Calculated properties

Q: What does r2SCAN give for Li6O5AsI (space group F-43m, #216)?
A: The energy above the ground-state hull is 23 meV per atom, the E_coh per atom is 4.07 eV per atom, the ρ is 3.44 g/cm3 and the E_form (SOC) is -1.930 eV per atom.

Task: estimate the r2SCAN result for LaIrH6 (space group R-3m).
Answer: energy above the ground-state hull 102 meV per atom, E_coh per atom 3.64 eV per atom, ρ 7.22 g/cm3 and E_form (SOC) -0.510 eV per atom

Q: What does r2SCAN give for YPS (space group Pnma)?
A: The energy above the ground-state hull is 0.0 meV per atom, the E_coh per atom is 5.29 eV per atom and the ρ is 4.20 g/cm3.

Task: estimate the r2SCAN result for Y2Be2GeO7 (space group P-421m).
Answer: energy above the ground-state hull 0.0 meV per atom, E_coh per atom 6.43 eV per atom and ρ 4.83 g/cm3

Q: What does r2SCAN+rVV10 give for Ge2Se3S (space group Cm, #8)?
A: The energy above the ground-state hull is 43 meV per atom, the E_coh per atom is 3.50 eV per atom and the ρ is 4.05 g/cm3.

Task: estimate the r2SCAN+rVV10 result for C14H13NOS (space group P2_1, #4).
Answer: energy above the ground-state hull 205 meV per atom, E_coh per atom 5.01 eV per atom and ρ 1.40 g/cm3

Task: estimate the r2SCAN+rVV10 result for C11H12Cl2 (space group P-1).
Answer: energy above the ground-state hull 160 meV per atom, E_coh per atom 4.69 eV per atom and ρ 1.46 g/cm3

Task: estimate the r2SCAN+rVV10 result for Tl4USe5 (thallium uranium selenide) (space group I4/m, #87).
Answer: energy above the ground-state hull 53 meV per atom, E_coh per atom 3.61 eV per atom, ρ 8.20 g/cm3 and E_form (SOC) -0.686 eV per atom

Task: estimate the r2SCAN+rVV10 result for CsTlGa2Br8 (cesium thallium gallium bromide) (space group R-3, #148).
Answer: energy above the ground-state hull 11 meV per atom, E_coh per atom 2.95 eV per atom, ρ 4.41 g/cm3 and E_form (SOC) -1.177 eV per atom

As measured, CuSCN (phase not stated) has a density of 2.85 g/cm³ (288 to 298 K).
Task: estimate the r2SCAN result for rhombohedral β-copper thiocyanate.
Answer: energy above the ground-state hull 286 meV per atom, E_coh per atom 4.68 eV per atom and ρ 2.98 g/cm3

Task: estimate the r2SCAN+rVV10 result for K3CeAc2Se6 (potassium cerium actinium selenide) (space group C2/m, #12).
Answer: energy above the ground-state hull 3 meV per atom, E_coh per atom 4.65 eV per atom, ρ 4.97 g/cm3 and E_form (SOC) -2.068 eV per atom

Q: What does r2SCAN+rVV10 give for Mg2In2Te5 (space group P-3m1)?
A: The energy above the ground-state hull is 20 meV per atom, the E_coh per atom is 3.06 eV per atom, the ρ is 5.24 g/cm3 and the E_form (SOC) is -0.674 eV per atom.

Task: estimate the r2SCAN+rVV10 result for Cs2CaSnBr6 (cesium calcium tin bromide) (space group Fm-3m, #225).
Answer: energy above the ground-state hull 24 meV per atom, E_coh per atom 3.40 eV per atom, ρ 3.98 g/cm3 and E_form (SOC) -1.777 eV per atom

Task: estimate the r2SCAN+rVV10 result for Cs6O2BrCl (space group R3, #146).
Answer: energy above the ground-state hull 73 meV per atom, E_coh per atom 2.87 eV per atom and ρ 4.37 g/cm3

Task: estimate the r2SCAN result for LiPdGaO4 (space group Imma).
Answer: energy above the ground-state hull 0.0 meV per atom, E_coh per atom 4.36 eV per atom and ρ 5.57 g/cm3

Task: estimate the r2SCAN+rVV10 result for K2Sb2SeS3 (space group P1, #1).
Answer: energy above the ground-state hull 4 meV per atom, E_coh per atom 3.27 eV per atom, ρ 3.48 g/cm3 and E_form (SOC) -0.846 eV per atom